Calculated properties

- MoPaErO6 (P4_2nm, no. 102): r2SCAN (remark: 4f levels left out) energy above hull 188 meV/atom, density 7.94 g/cm³, net moment without 4f moments 2 μB per formula unit
- EuSr3N2Cl2 (Cm, no. 8): r2SCAN energy above hull 9 meV/atom, cohesive energy 4.17 eV/atom, density 4.73 g/cm³
- Dy3CeK4S8 (R-3m, no. 166): r2SCAN+rVV10 energy above hull 6 meV/atom, density 4.15 g/cm³, net moment without the 4f moments of Dy 1 μB per formula unit
- Li3Mg2IrO6 (C2/m): r2SCAN energy above hull 12 meV/atom, cohesive energy 4.78 eV/atom, density 5.40 g/cm³, formation energy with spin-orbit coupling -2.096 eV/atom
- GeSb4S7 (P-3m1, no. 164): r2SCAN+rVV10 energy above hull 87 meV/atom, cohesive energy 3.30 eV/atom, density 4.61 g/cm³, formation energy with spin-orbit coupling -0.224 eV/atom
- RbTl2MnBr6 (P1): r2SCAN+U+rVV10 energy above hull 95 meV/atom, density 5.19 g/cm³, formation energy with spin-orbit coupling -1.079 eV/atom
- Mg3Li2GeSi (R3m, no. 160): r2SCAN energy above hull 13 meV/atom, cohesive energy 2.70 eV/atom, density 2.41 g/cm³
- NpPbRb2Br8 (P2/m, no. 10): r2SCAN+U energy above hull 78 meV/atom, density 4.18 g/cm³
- Ga2Te2Se (Cc): r2SCAN+rVV10 energy above hull 30 meV/atom, cohesive energy 3.22 eV/atom, density 5.36 g/cm³, formation energy with spin-orbit coupling -0.456 eV/atom
- Cu2Ba2P2Te2O13 (C2/c, no. 15): r2SCAN+U energy above hull 0.0 meV/atom, density 5.23 g/cm³, formation energy with spin-orbit coupling -2.131 eV/atom
- C15H12N10O2 (P-1): r2SCAN+rVV10 energy above hull 284 meV/atom, cohesive energy 5.07 eV/atom, density 1.60 g/cm³
- TiRbFrSe3 (C2/m, no. 12): r2SCAN+rVV10 energy above hull 14 meV/atom, density 4.48 g/cm³, formation energy with spin-orbit coupling -1.454 eV/atom
- brucite MgO2H2 (P-3m1, no. 164): r2SCAN+rVV10 energy above hull 0.0 meV/atom, cohesive energy 4.35 eV/atom, density 2.47 g/cm³; vs observed: cohesive energy 2007 kJ/mol (standard enthalpy of atomization), density 2.39 g/cm³ (brucite, given as specific gravity)
- IrZnCu2O6 (P1, no. 1): r2SCAN+U energy above hull 78 meV/atom, density 7.45 g/cm³, formation energy with spin-orbit coupling -0.928 eV/atom
- perovskite RhScO3: r2SCAN energy above hull 22 meV/atom, cohesive energy 5.95 eV/atom, density 6.27 g/cm³
- ErNaP2S6 (P-1, no. 2): r2SCAN (remark: 4f levels left out) energy above hull 0.0 meV/atom, density 3.30 g/cm³